Computed values

At the r2SCAN+U level, CeHO5S [#14] shows a bulk elastic modulus of 82 GPa. According to r2SCAN+rVV10 shifted to the HSE06 gap, Rb5NaO2Se [P4/mmm] has a refractive index at 589 nm (E ⊥ c) of 1.94 and a refractive index along the c axis at 589 nm of 2.08. At the HSE06 level, alunite (Al3H6KO14S2) shows a θD of 634 K. According to r2SCAN+rVV10 with HSE06 band edges, a Mg vacancy in Mg3Se2Te [#9] (4a position (0.03, 0.41, 0.02), optimal growth conditions for forming this defect) has a defect formation energy at the valence band maximum (q = +4) of 2.14 eV, a defect formation energy at the valence band maximum (q = +3) of 1.43 eV, a defect formation energy at the valence band maximum (q = +2) of 1.29 eV, a defect formation energy at the valence band maximum (q = +1) of 2.14 eV, a defect formation energy at the valence band maximum (q = 0) of 2.66 eV and a defect formation energy at the valence band maximum (q = -1) of 3.74 eV. According to HSE06, the tantalum gold silicide Ta2AuSi [#123] (remark: without LO-TO splitting) has a highest-frequency Γ mode without LO–TO splitting of 396 cm^-1. According to r2SCAN with HSE06 band edges, an O vacancy in sodium barium tantalum oxide NaBa3TaO6 [#167] (under the most favorable growth conditions for the defect) (remark: further charges may be stable) has a defect formation energy at mid-gap of -1.02 eV. At the r2SCAN level, WRuNi2 [I4/mmm] shows an electron-phonon resistivity at 300 K of 38.3 uOhm cm. At the PBEsol level, the (110) surface of Nb4MoAs4 [I4/m] shows a work function Φ of 3.91 eV. According to r2SCAN, La4Pd2Ag5 [P2/m] has an atomic volume of 25.0 A^3/atom. At the r2SCAN level, the strontium nickel phosphide Sr2Ni8P [#38] shows a distance between the nearest nickel and phosphorus atoms of 2.22 angstrom, a Ni–Ni nearest-neighbor distance of 2.40 angstrom and a distance between the nearest strontium and nickel atoms of 2.89 angstrom. At the r2SCAN+U level, the sodium zinc chromium fluoride NaZnCrF6 [#163] shows a modulus of the zinc nuclear quadrupole coupling e²Qq/h of 6.60 MHz, a highest zero-field quadrupole resonance frequency of the Zn nuclei of 1.98 MHz, a main component Vzz of the EFG tensor at Cr of 0.66 ×10²¹ V/m², an EFG asymmetry (Cr) of 0.00, a modulus of the chromium nuclear quadrupole coupling e²Qq/h of 2.39 MHz and a highest zero-field quadrupole resonance frequency of the Cr nuclei of 1.19 MHz. According to r2SCAN, the (100) face of strontium nickel carbide SrNiC2 [#38] (outermost layer a half layer of Sr, subsurface NiC2, from the bulk band edges) has a surface ionisation energy of 2.20 eV. At the HSE06 level, MnFeNi4Si2 [P4/mmm] (remark: doubtful: it includes the strain energy of another functional's geometry) shows a ΔEf of -0.40 eV/atom. According to r2SCAN, intermetallic Pd5Ga6 [#71] has a real part of the relative permittivity at 633 nm of -8.2 and an imaginary permittivity ε″ at 633 nm of 15. According to r2SCAN+U, a random solid solution of Sr2V0.875Sn0.125O4 [#139] has an average magnitude of the local V spin moment (atomic spheres) of 0.77 μ_B. At the HSE06 level, C11H10O2 [#2] shows a calculated E_gap of 3.51 eV.